compound  space group  theory  result
AgCd2GaS4  No. 121  r2SCAN meta-GGA  elastic stiffness C11 80.2 GPa; elastic stiffness C12 56.5 GPa; elastic stiffness C13 56.3 GPa; elastic stiffness C33 74.5 GPa; elastic stiffness C44 26.3 GPa; elastic stiffness C66 28.4 GPa
C3H6O2  No. 14  r2SCAN+rVV10  elastic stiffness C11 17.3 GPa; elastic stiffness C12 5.4 GPa; elastic stiffness C13 9.4 GPa; elastic stiffness C22 19.4 GPa; elastic stiffness C23 9.8 GPa; elastic stiffness C33 23.3 GPa
ZnV3O7  No. 62  r2SCAN+U  elastic stiffness C44 38.0 GPa; elastic stiffness C55 37.6 GPa; elastic stiffness C66 15.8 GPa
Ta14WRu  No. 65  r2SCAN meta-GGA  elastic stiffness C44 71.8 GPa; elastic stiffness C55 75.2 GPa; elastic stiffness C66 61.2 GPa
In2IrO6  No. 58  r2SCAN meta-GGA  elastic stiffness C11 105 GPa; elastic stiffness C12 89.3 GPa; elastic stiffness C13 105 GPa; elastic stiffness C22 265 GPa; elastic stiffness C23 112 GPa; elastic stiffness C33 215 GPa
Ca8Pt2Sb  No. 12  r2SCAN meta-GGA  elastic stiffness C44 15.7 GPa; elastic stiffness C55 19.6 GPa; elastic stiffness C66 2.4 GPa; elastic stiffness C15 -5.4 GPa; elastic stiffness C25 2.2 GPa; elastic stiffness C35 0.7 GPa
Sc2ZrNiAg2Al3  No. 38  r2SCAN meta-GGA  elastic stiffness C44 41.8 GPa; elastic stiffness C55 76.0 GPa; elastic stiffness C66 76.7 GPa
ScFe4Al  No. 216  r2SCAN meta-GGA  elastic stiffness C11 153 GPa; elastic stiffness C12 76.7 GPa; elastic stiffness C44 83.6 GPa
Sr2AgAs  Fm-3m  r2SCAN+rVV10  elastic stiffness C11 93.7 GPa; elastic stiffness C12 17.8 GPa; elastic stiffness C44 23.1 GPa
Sn3SeS3  No. 63  r2SCAN+rVV10  elastic stiffness C44 18.2 GPa; elastic stiffness C55 14.9 GPa; elastic stiffness C66 8.7 GPa
NiGeTeO6  P-31c  r2SCAN+U  elastic stiffness C11 353 GPa; elastic stiffness C12 155 GPa; elastic stiffness C13 77.7 GPa; elastic stiffness C33 201 GPa; elastic stiffness C44 64.7 GPa; elastic stiffness C15 -5.4 GPa
Sc3MgNi2  No. 123  r2SCAN meta-GGA  elastic stiffness C11 145 GPa; elastic stiffness C12 47.4 GPa; elastic stiffness C13 55.0 GPa; elastic stiffness C33 89.2 GPa; elastic stiffness C44 50.3 GPa; elastic stiffness C66 33.9 GPa